NaMg4 in P-6 by r2SCAN meta-GGA => unit cell volume 1910 Å³, number of formula units Z 15
Ba2CaMgN8 in C2, No. 5 by r2SCAN meta-GGA => unit cell volume 382.8 Å³, number of formula units Z 2, volume per atom 15.95 Å³
F5Hg3RhSe2 in C2/m, No. 12 by r2SCAN+D4 => unit cell volume 406.8 Å³, number of atoms in the cell 22, volume per atom 18.49 Å³
platinum ditelluride in P-3m1, No. 164 by vdW-DF (remark: doubtful: it relaxed to a cell whose proportions differ from the given one's by over 8%) => volume of the unit cell (3 atoms) 86.53 Å³
tungsten monocarbide in P213, No. 198 by BEEF-vdW => unit-cell volume 85.61 Å³, number of formula units Z 4
InLiP in P-3m1, No. 164 by PBEsol+D3(BJ) => cell volume V (6 atoms) 120.8 Å³, volume per atom 20.14 Å³
Hf2SSe4Ta2Te3 in Cm, No. 8 by r2SCAN+D3(BJ) => cell volume V 607.7 Å³, number of formula units Z 2
CHf3Pd in Cmcm, No. 63 by r2SCAN meta-GGA => volume of the unit cell (Z = 4) 340.0 Å³, volume per atom 17.00 Å³
wurtzite AlN in P63mc by DFT (PBE) => volume of the conventional unit cell (Z = 2) 42.82 Å³
Fe2PdPt in I4/mmm, No. 139 by DFT (PBEsol) => unit cell volume (8 atoms) 106.3 Å³
Ag4Sr in I4/mmm, No. 139 by r2SCAN meta-GGA => unit cell volume (10 atoms) 232.6 Å³, volume per atom 23.26 Å³
Cu5Pt4Rh in C2/m, No. 12 by r2SCAN meta-GGA => cell volume V 268.2 Å³, number of atoms in the cell 20, volume per atom 13.41 Å³
Be4Se5Zn in R3m, No. 160 by PET-OMat-S (machine-learned potential) => conventional cell volume (hexagonal axes) 557.2 Å³, number of atoms in the cell 30
Ge3La2Li2 in Cmcm, No. 63 by LAK => unit-cell volume (28 atoms) 630.4 Å³
hexagonal GeSb2Te4 in R-3m by rVV10 => unit cell volume (hexagonal axes) 683.5 Å³, number of formula units Z 3, volume per atom 32.55 Å³
germanium(II) telluride in R-3m, No. 166 by r2SCAN+D4 => volume of the unit cell (hexagonal axes) 346.6 Å³, number of atoms in the cell 12, volume per atom 28.88 Å³
Al2Ge4Mo3 in C222, No. 21 by r2SCAN meta-GGA => volume of the conventional unit cell (Z = 2) 270.0 Å³, volume per atom 15.00 Å³
Sr3Cu2O5 in Immm by DFT (PBEsol) => cell volume V 273.5 Å³, number of formula units Z 2
Ba2BiNbO6 in Fm-3m by r2SCAN meta-GGA => unit cell volume (40 atoms) 638.0 Å³
delafossite CoO2Pd in R-3m, No. 166 by HSE12s => cell volume (hexagonal axes) 120.6 Å³, number of atoms in the cell 12
Dy6Ni2Pb in Immm, No. 71 by r2SCAN meta-GGA => unit cell volume (Z = 4) 917.6 Å³
BeP4Zn5 in Pmmn, No. 59 by r2SCAN meta-GGA => unit cell volume 694.8 Å³, number of atoms in the cell 40
bismuth oxyselenide in I4/mmm, No. 139 by rMS-RPBEl => unit cell volume 189.1 Å³, number of formula units Z 2, volume per atom 18.91 Å³
B2CoMo2 in Immm, No. 71 by r2SCAN meta-GGA => volume of the unit cell (Z = 2) 101.3 Å³